orthorhombic SnPdLi4 (space group No. 63) by r²SCAN -> E_above_hull 3 meV per atom, energy of cohesion 2.72 eV atom⁻¹, electronic density of states at the Fermi level N(E_F) 0.25 per eV per atom, bare Sommerfeld coefficient 3.60 mJ/(mol K²), ρ_calc 4.41 g/cm^3, formation energy E_f calculated with spin–orbit coupling (SOC) -0.446 eV atom⁻¹
orthorhombic BiLa5Sb4 (space group No. 71) by r²SCAN+rVV10 -> E_above_hull 1 meV per atom, energy of cohesion 4.96 eV atom⁻¹, electronic density of states at the Fermi level N(E_F) 0.08 per eV per atom, bare Sommerfeld coefficient 1.8 mJ/(mol K²), ρ_calc 6.57 g/cm^3, formation energy E_f calculated with spin–orbit coupling (SOC) -1.480 eV atom⁻¹
rhombohedral Pt2PdLa (space group No. 166) by r²SCAN -> E_above_hull 3 meV per atom, energy of cohesion 5.82 eV atom⁻¹, electronic density of states at the Fermi level N(E_F) 0.64 per eV per atom, bare Sommerfeld coefficient 6.08 mJ/(mol K²), ρ_calc 13.68 g/cm^3, formation energy E_f calculated with spin–orbit coupling (SOC) -0.954 eV atom⁻¹
orthorhombic AuRh6Ti5 (space group No. 71) by r²SCAN -> E_above_hull 19 meV per atom, energy of cohesion 5.74 eV atom⁻¹, electronic density of states at the Fermi level N(E_F) 0.68 per eV per atom, bare Sommerfeld coefficient 19.2 mJ/(mol K²), ρ_calc 9.84 g/cm^3, formation energy E_f calculated with spin–orbit coupling (SOC) -0.781 eV atom⁻¹
tetragonal AgPt3 (space group No. 123) by r²SCAN -> E_above_hull 51 meV per atom, energy of cohesion 4.97 eV atom⁻¹, electronic density of states at the Fermi level N(E_F) 1.00 per eV per atom, bare Sommerfeld coefficient 9.40 mJ/(mol K²), ρ_calc 18.28 g/cm^3, formation energy E_f calculated with spin–orbit coupling (SOC) 0.010 eV atom⁻¹
Y2NiPt (space group Pmn21) by r²SCAN -> E_above_hull 0.0 meV per atom, energy of cohesion 5.51 eV atom⁻¹, electronic density of states at the Fermi level N(E_F) 0.66 per eV per atom, bare Sommerfeld coefficient 6.24 mJ/(mol K²), ρ_calc 8.46 g/cm^3, formation energy E_f calculated with spin–orbit coupling (SOC) -0.860 eV atom⁻¹
triclinic S4I2O15 (space group No. 1) by r²SCAN+rVV10 -> C_V,m at 50 K 86 J/(mol K), C_V,m at 100 K 164 J/(mol K), C_V,m at 200 K 271 J/(mol K), C_V,m at 298 K 342 J/(mol K), C_V,m at 600 K 449 J/(mol K), C_V,m at 1000 K 491 J/(mol K)
Rb2LiCrI6 (space group C2/m) by r²SCAN+U+rVV10 -> phonon contribution to the entropy (T = 50 K) 130 J/(mol K), phonon contribution to the entropy (T = 100 K) 256 J/(mol K), phonon contribution to the entropy (T = 200 K) 411 J/(mol K), phonon contribution to the entropy (T = 298 K) 507 J/(mol K), phonon contribution to the entropy (T = 600 K) 679 J/(mol K), phonon contribution to the entropy (T = 1000 K) 806 J/(mol K)